Calculated properties

We ran r²SCAN+U+rVV10 on Cs2Cr2Cl5F in No. 9 and found that its unit-cell volume (40 atoms) is 1016 Å³.
When Ba2CaMoO6 in Fm-3m is calculated with SCAN, the volume of the conventional unit cell (40 atoms) is 589.5 Å³.
We ran GFN1-xTB (tight binding) on Nb2S3Se in P-6m2 and found that its cell volume V (12 atoms) is 196.7 Å³.
We ran PBEsol+D3 on Mg2STe in No. 122 and found that its unit cell volume is 436.0 Å³ and its number of formula units Z is 4.
When AgCuRe2O8 in No. 12 is calculated with r²SCAN+rVV10, the unit cell volume (Z = 2) is 365.8 Å³ and the volume per atom is 15.24 Å³.
We ran r²SCAN+rVV10 on Ge2Y2Te5 in P-3m1 and found that its unit-cell volume is 278.2 Å³ and its number of atoms in the cell is 9.
When CsLi3Cl4 in No. 63 is calculated with r²SCAN, the conventional cell volume is 738.9 Å³, the number of formula units Z is 4 and the volume per atom is 23.09 Å³.
When Mg3Zn2Te5 in I-4m2 is calculated with r²SCAN+rVV10, the cell volume V is 624.8 Å³ and the number of formula units Z is 2.
When BiTeS4 in No. 2 is calculated with r²SCAN, the volume of the unit cell is 1521 Å³, the number of formula units Z is 8 and the volume per atom is 31.68 Å³.
We ran EAM (force field) on Fe4Co3Pd in No. 65 and found that its unit-cell volume (Z = 2) is 188.2 Å³ and its volume per atom is 11.76 Å³.
When Al4PAs3 in No. 38 is calculated with PET-OMat-S (machine-learned potential), the volume of the conventional unit cell is 365.5 Å³ and the number of atoms in the cell is 16.
When LaTiTaO6 in No. 5 is calculated with r²SCAN, the cell volume V (Z = 4) is 462.6 Å³ and the volume per atom is 12.85 Å³.
We ran vdW-DF3-opt1 on RbIF2 in No. 194 and found that its cell volume V is 221.5 Å³ and its number of atoms in the cell is 8.
We ran PBEsol+D3 on B3AlSb4 in No. 38 and found that its cell volume is 324.2 Å³, its number of atoms in the cell is 16 and its volume per atom is 20.26 Å³.
We ran rev-vdW-DF2 on MoSbS3 in P3m1 and found that its cell volume (Z = 1) is 105.1 Å³.
When Bi15PdSc16S48 in No. 1 is calculated with r²SCAN, the cell volume is 1899 Å³ and the number of formula units Z is 1.